Simulation summary

compound & space group & theory & result \\
\hline
Cd3SnSi2O8 & C2/m & r²SCAN & unit cell volume 387.9 Å³; number of formula units Z 2; volume per atom 13.85 Å³ \\
HfTi3Se5O3 & Pmm2 & SevenNet-l3i5 (machine-learned potential) & unit-cell volume (Z = 1) 240.1 Å³ \\
Al3NiRu intermetallic & P3m1 & rSCAN & volume of the conventional unit cell 72.41 Å³; number of atoms in the cell 5; volume per atom 14.48 Å³ \\
manganese indium chromium oxide (MnIn2CrO7) & C2/m & r²SCAN+U & unit cell volume 464.6 Å³; number of atoms in the cell 44 \\
La2PtCuP2 & P-6m2 & PBEsol & volume of the conventional unit cell (6 atoms) 121.1 Å³ \\
MnAs2S4 & C2/m & r²SCAN+rVV10 & volume of the conventional unit cell (Z = 4) 594.4 Å³ \\
strontium yttrium iron nitride (Sr3YFeN4) & P21/m & r²SCAN & cell volume V 320.8 Å³; number of atoms in the cell 18 \\
Pb5HgSe3Te3 & P3m1 & MACE-MPA-0 (machine-learned potential) & unit cell volume 379.0 Å³; number of atoms in the cell 12; volume per atom 31.58 Å³ \\
hexagonal calcium monoaluminate & - & r²SCAN & volume of the conventional unit cell (42 atoms) 535.9 Å³; volume per atom 12.76 Å³ \\
cobalt uranium nitride (Co2UN2) & C2/c & r²SCAN & volume of the unit cell 496.4 Å³; number of formula units Z 8 \\
calcium gallium nitride (CaGaN) & P4/nmm & optB86b-vdW & volume of the conventional unit cell (Z = 2) 94.92 Å³ \\
aluminum orthotantalate (AlTaO4) & Cmmm & MACE-MPA-0+D3(BJ) (machine-learned potential) & unit cell volume (Z = 2) 125.3 Å³ \\
scandium indium nitride (ScInN2) & R-3m & SCAN & unit cell volume (hexagonal axes) 143.7 Å³; number of atoms in the cell 12; volume per atom 11.98 Å³ \\
SrAs2O6 & P-31m & LDA & unit cell volume (Z = 1) 111.8 Å³ \\
HfPd5Zn intermetallic & P4/mmm & HSE06 & volume of the unit cell 113.2 Å³; number of formula units Z 1 \\
Sc2AuTl intermetallic & P4/mmm & optB88-vdW & cell volume (4 atoms) 85.72 Å³ \\
tantalum molybdenum nitride (TaMoN2) & P321 & PET-OMAD-S (machine-learned potential) & volume of the unit cell (12 atoms) 131.1 Å³ \\
K3Gd3O5NH & C2/m & HSE06 & cell volume V (156 atoms) 2477 Å³; volume per atom 15.88 Å³ \\
Ga6As2PSb3 & P31m & SevenNet-l3i5 (machine-learned potential) & volume of the conventional unit cell 312.0 Å³; number of formula units Z 1 \\
Mo2TeSe3 & P3m1 & HSE06+D3 & unit cell volume 118.7 Å³; number of formula units Z 1; volume per atom 19.78 Å³ \\
Ag2Hg4InGaSe8 & Pm & PBEsol & unit cell volume (16 atoms) 437.7 Å³ \\
CuCrAsBr & R3m & PET-OMat-S (machine-learned potential) & unit cell volume (hexagonal axes, 12 atoms) 248.0 Å³; volume per atom 20.67 Å³ \\
calcium copper manganese oxide (CaCu3Mn4O12) & Im-3 & PBE+U & unit-cell volume (40 atoms) 405.6 Å³ \\
lanthanum ruthenium germanide (LaRuGe) & P4/nmm & r²SCAN+SOC & cell volume (Z = 2) 133.1 Å³ \\